According to r2SCAN+rVV10, RhLa2Te (R-3m, No. 166) has a convex hull distance ΔE_hull of 58 meV per atom, an energy of cohesion of 5.45 eV atom⁻¹, a DOS at E_F of 0.63 per eV per atom, a bare electronic specific heat coefficient γ of 5.96 mJ/(mol K²), a theoretical density of 7.07 g/cc and a formation enthalpy with spin-orbit coupling of -1.248 eV atom⁻¹.